First-principles data

r2SCAN+rVV10 predicts that tetragonal TlInTe₂(110) with a tetragonal Y₂Ge₂O₇(100) overlayer has a d_min (film–substrate) of 2.19 Å.

r2SCAN+rVV10 gives Fm-3m Au(110) on Pnma PbBi2S4(001) a d_min (film–substrate) of 2.37 Å and an interfacial dipole shift of -0.247 eV.

r2SCAN+rVV10 predicts that tetragonal Ba₃In₂O₆(001) with a tetragonal AlGaAs₂(001) [zincblende (100)] overlayer has a d_min (film–substrate) of 1.90 Å and an interfacial dipole shift of 2.36 eV.

r2SCAN+rVV10 predicts that orthorhombic RuSb₂(010) with a hexagonal Hf(101̄1) overlayer has a d_min (film–substrate) of 2.76 Å and an interfacial dipole shift of -0.79 eV.